{"formula": "Pt7Ge2Si2", "sg": "P3m1", "xc": "r²SCAN", "ΔHf [eV/atom]": -0.4}
{"formula": "Fe5Al3", "sg": "Im-3m", "xc": "r²SCAN", "ΔHf [eV/atom]": -0.1}
{"formula": "La3Ni4Sb4", "sg": "Immm", "xc": "r²SCAN", "ΔHf [eV/atom]": -0.8}
{"formula": "TaNbFe4Pt2", "sg": "P4/mmm", "case": "spins ferromagnetic", "xc": "GGA-PBEsol", "ΔHf [eV/atom]": -0.3}
{"formula": "NbFeRuZn", "sg": "I-4m2", "xc": "r²SCAN", "ΔHf [eV/atom]": -0.1}
{"formula": "Co4P4SeS3", "sg": "R3", "xc": "optPBE-vdW", "ΔHf [eV/atom]": -0.6}
{"formula": "Sc2NiSi4", "sg": "Ibam", "xc": "r²SCAN", "ΔHf [eV/atom]": -0.4}
{"formula": "Pd8Al2Se", "sg": "C2/m", "xc": "r²SCAN", "ΔHf [eV/atom]": -0.5}